Calculated properties

We ran rev-vdW-DF2 on AlBNAs [R3m, #160] (remark: without LO-TO splitting) and found that its highest optical phonon frequency at Γ is 843 cm-1.
We ran PBE+D3(BJ) on W3MoS8 [P-6m2, #187] (-4.5% biaxial strain parallel to (0001)) and found that its low-frequency dielectric constant is 12.0.
We ran DFT (PBEsol) on fluorite-type PtAl2 (remark: without LO-TO splitting) and found that its highest optical phonon frequency at Γ is 299 cm-1.
When NaOH [P212121, #19] is calculated with DFT (PBE), the magnetic moment per atom is 0.00 μ_B/atom.